{"compound": "Sr5Sb3F", "space_group": "I4/mcm", "system": "at 600 K", "method": "r2SCAN+rVV10", "phonon frequency below which 50% of the heat is carried for a grain size of 100 nm [1/cm]": 44, "phonon frequency below which 90% of the heat is carried for a grain size of 100 nm [1/cm]": 118}
{"compound": "NaAgC2", "space_group": "P4/mmm", "method": "PET-MAD-S 1.6 (machine-learned potential)", "lowest optical phonon frequency at Γ (imaginary shown as negative) [1/cm]": 119.8}
{"compound": "K2Mn3Cl8", "space_group": "#12", "method": "r2SCAN+U+rVV10 shifted to the HSE06 gap", "refractive index at 589 nm for light polarized at 9° to a": 1.70, "principal refractive index at 589 nm (axis nearly normal to the ab plane)": 1.71, "refractive index n_b at 589 nm": 1.71}
{"compound": "Ti5TaO12", "space_group": "C2/m", "method": "r2SCAN+U", "remark": "has imaginary modes; may be too low, without LO-TO splitting", "max. phonon frequency [1/cm]": 841}
{"compound": "Mg3Ga", "space_group": "#139", "method": "PBEsol+SOC", "density of states N(E) averaged over approximately E_F ± 0.2 eV [states/eV per atom]": 0.408}
{"compound": "CaYbPI", "space_group": "R3m", "method": "HSE06", "calculated band gap [eV]": 1.4}
{"compound": "Sc4O4Se3", "space_group": "Amm2", "system": "electrons", "method": "HSE06 with spin–orbit coupling", "thermopower S with 1e+18 carriers/cm³ at room temperature [μV/K]": -525, "thermopower S with 1e+19 carriers/cm³ at room temperature [μV/K]": -328, "thermopower S with 1e+20 carriers/cm³ at room temperature [μV/K]": -137, "thermopower S with 1e+21 carriers/cm³ at room temperature [μV/K]": -21}
{"compound": "TlIn2GaF6", "space_group": "#148", "method": "r2SCAN shifted to the HSE06 gap", "refractive index at 589 nm (E ⊥ c)": 1.94, "real part of the refractive index for E ∥ c at 589 nm": 2.28}
{"compound": "Ba3Zn2(BO3)3F", "space_group": "#62", "method": "r2SCAN", "energy above the convex hull [meV/atom]": 10, "cohesive energy [eV atom⁻¹]": 5.77, "ρ_calc [g/cm³]": 4.86}
{"compound": "LaPtSi", "space_group": "#109", "method": "r2SCAN", "occupation n_5d per La atom": 2.0, "occupied La 5d band centre relative to E_F [eV]": -2.72, "occupation n_4f per La atom": 0.2, "occupied La 4f band centre relative to E_F [eV]": -1.99, "occupation n_5d per Pt atom": 8.9, "occupied Pt 5d band centre relative to E_F [eV]": -3.77}
{"compound": "Os4ZnAl6Si", "space_group": "#99", "method": "r2SCAN", "formation enthalpy [eV atom⁻¹]": -0.5}
{"compound": "Ti6ZnTe2", "space_group": "#189", "method": "SG4", "remark": "doubtful: the average over energy may be far from the value at the Fermi level itself, and can even change the other way", "density of states N(E) averaged over approximately E_F ± 0.2 eV [states/eV per atom]": 0.852}